DFT results

formula, space group, system, theory, remark, result, measured
ordered Al0.25In0.75N, P-43m, -, GGA-PBEsol, doubtful, directionally averaged hole effective mass (harmonic mean) 0.950 m_0, -
lanthanum tantalate, Cmc21, under biaxial strain of +0.5% in the (001) plane, GGA-PBE, doubtful, directionally averaged hole effective mass (harmonic mean) 2.381 m_0, -
ordered In0.75Ga0.25N, R-3m, -, WC, doubtful: the gap is so narrow that the bands may be inverted, directionally averaged hole effective mass (harmonic mean) 0.603 m_0, -
Be1 Cd1 Te3 Zn1, P3m1, -, GGA-PBEsol, -, directionally averaged hole effective mass (harmonic mean) 0.251 m_0; GH 21.93 GPa; E_VRH 57.20 GPa; single-crystal elastic constant C11 78.08 GPa; single-crystal elastic constant C12 31.62 GPa, -
aluminum arsenide, -, [110] axis strained uniaxially by -3.6%, AM05, -, directionally averaged hole effective mass (harmonic mean) 0.234 m_0; strain energy Es 10.49 meV per atom; applied uniaxial stress (σ > 0 for tension) -4.102 GPa, -
B2 Mg3 S6, Pnnm, -, GGA-PBE, -, directionally averaged hole effective mass (harmonic mean) 1.213 m_0, -
RbCdF3, Pm-3m, on the lattice of CsCdF3, GGA-PBEsol, doubtful, directionally averaged hole effective mass (harmonic mean) 0.943 m_0, -
Ba1 F8 Pb3, Pm-3m, -, GGA-PBEsol, -, directionally averaged hole effective mass (harmonic mean) 3.582 m_0; GH 24.43 GPa; E_VRH 65.98 GPa; largest normal-mode wavenumber at the simulation cell's Brillouin-zone center 328.6 1/cm; mixing energy relative to PbF2 and BaF2 in the Fm-3m structure 3.835 meV per atom; VRH Poisson's ratio 0.350, -
Al1 Ga1 In2 N4, P3m1, -, MS2, -, directionally averaged hole effective mass (harmonic mean) 0.281 m_0, -
ordered Sc0.5In0.5N, P4/mmm, "m/n superlattice, m = 1, n = 1", DFT-LDA, doubtful, directionally averaged hole effective mass (harmonic mean) 0.502 m_0, -
Zr3HfO8, Pmm2, +1% uniaxial strain along [001], GGA-PBEsol, doubtful, directionally averaged hole effective mass (harmonic mean) 1.211 m_0, -
Ga1 N3 Sc1 Y1, P3m1, -, LAK, -, directionally averaged hole effective mass (harmonic mean) 0.694 m_0, -
ordered Ga0.8Al0.2As, Imm2, -, GGA-PBEsol, -, directionally averaged hole effective mass (harmonic mean) 0.100 m_0, -
ordered Ga0.2Al0.8P, R3m, "+3% biaxial strain in (0001), no Poisson relaxation", GGA-PBEsol, -, directionally averaged hole effective mass (harmonic mean) 0.305 m_0; strain energy Es 22.68 meV per atom; direction-averaged in-plane stress σip (positive for tension) 5.630 GPa, -
CaMg2N2, P-3m1, -, r²SCAN, -, directionally averaged hole effective mass (harmonic mean) 0.583 m_0, -
CsHgF3, Pm-3m, on the lattice of CsCdF3, GGA-PBEsol, doubtful, directionally averaged hole effective mass (harmonic mean) 0.797 m_0, -
Cd1 Pb1 S1 Se1, R3m, -, GGA-PBEsol, -, directionally averaged hole effective mass (harmonic mean) 0.559 m_0, -
Al1 Cd1 Te4 Tl1, I-4, constrained to the CdAlInTe4 lattice, DFT-LDA, -, directionally averaged hole effective mass (harmonic mean) 0.238 m_0, -
MgAl2S4, Fd-3m, -, GGA-PBE, -, directionally averaged hole effective mass (harmonic mean) 0.836 m_0, -
C1 N1 Na1 O1, R3m, "+2% biaxial strain in (0001), no Poisson relaxation", optB88-vdW, -, directionally averaged hole effective mass (harmonic mean) 2.505 m_0, -
c-boron nitride, -, -, WC, -, directionally averaged hole effective mass (harmonic mean) 0.521 m_0, -
indium phosphide, -, at 6 gigapascals, DFT-LDA, -, directionally averaged hole effective mass (harmonic mean) 0.158 m_0; GH 32.60 GPa; E_VRH 87.95 GPa; single-crystal elastic constant C11 124.0 GPa; single-crystal elastic constant C12 83.76 GPa, "InP (F-43m) at ambient pressure: hole mass = 0.64 m_e (density-of-states), shear modulus = 34 GPa, Young's modulus = 86 GPa; InP (zinc-blende, F-43m) at ambient pressure: C11 = 102.2 GPa (single crystal, 298 K, average of three measurements, ultrasound velocity); InP (zincblende, F-43m) at ambient pressure: C12 = 56.1 GPa (300 K)"
ZnAl2P2I2, C2, -, GGA-PBE, -, directionally averaged hole effective mass (harmonic mean) 0.739 m_0, -
Li8Te3S, Pm-3m, -, r2SCAN+D3(BJ), -, directionally averaged hole effective mass (harmonic mean) 0.523 m_0, -